DFT results

When BaPb2F6 [Pnma] is calculated with PBE0, the magnetic moment per formula unit is 0.00 μB.
We ran r2SCAN on ZrCuAu2 [Fm-3m] and found that its total spin moment is 0.00 μB per formula unit.
When TaMnGa [I4mm] is calculated with r2SCAN (remark: another spin order may be lower), the magnetic moment per formula unit is 1.70 μB.
When Ti3RuAg4 [P4/mmm] is calculated with r2SCAN+D3(BJ)-ATM (remark: another spin order may be lower), the total moment μ_tot is 0.69 μB per formula unit.
When LiBeBN2 [P42/m] is calculated with PBE, the net magnetic moment is 0.00 μB per formula unit.
When TiW6Re3 [R-3m] is calculated with r2SCAN, the net magnetic moment is 0.00 μB per formula unit.
When TiWO5 [Cc] is calculated with r2SCAN+rVV10, the net moment is 0.00 μB/formula unit.
When ScB3C [Cmmm] is calculated with r2SCAN, the total moment μ_tot is 0.00 μB per formula unit.
When Cu2C [P-3m1] is calculated with r2SCAN, the total magnetic moment per formula unit is 0.00 μB.
We ran revTPSS on half-Heusler MnNiSb [F-43m] and found that its magnetic moment is 4.00 μB/formula unit.
When V2Mn3Si [R-3m] is calculated with PBEsol (remark: another spin order may be lower), the total spin moment is 1.93 μB per formula unit.
We ran r2SCAN+rVV10 on Ca2PbSnTe4 [I-4m2] and found that its magnetic moment is 0.00 μB/formula unit.
When Mn2AlPt [P4/mmm] is calculated with AM05 (remark: not the ground state), the total magnetic moment is 5.10 μB/formula unit.
We ran r2SCAN on NiCu6Zn [P4/mmm] and found that its net magnetic moment is 0.00 μB per formula unit.
We ran PBEsol on HfTi2Ni9 [P63/mmc] and found that its net moment is 0.00 μB/formula unit.
We ran PBEsol on NaTbS2 [R-3m] (remark: other calculations of this phase find no net moment) and found that its total magnetic moment is 6.0 μB per formula unit.
We ran r2SCAN+rVV10 on BaInAlTe4 [I222] and found that its total spin moment per formula unit is 0.00 μB.
We ran r2SCAN+U on SrMn3Cr4O12 [Im-3] and found that its magnetic moment per formula unit is 23.0 μB.
When FeNi2 [I4/mmm] is calculated with PBE, the magnetic moment is 3.82 μB per formula unit.
When Rb6La2I7Br5 [P1] is calculated with r2SCAN+rVV10, the magnetic moment is 0.00 μB per formula unit.
We ran r2SCAN+SOC on CaGdSeS [P4mm] (remark: not the ground state) and found that its total magnetization per formula unit is 7.08 μB.
When Ti2WN4 [Cmmm] is calculated with r2SCAN, the total magnetic moment is 0.00 μB/formula unit.
When PtMoTe4 [P-1] is calculated with r2SCAN+rVV10, the magnetic moment is 0.00 μB/formula unit.
When CeCu2Si2 [I4/mmm] is calculated with BEEF-vdW (remark: in its own antiferromagnetic order), the total magnetic moment is 0.00 μB/formula unit.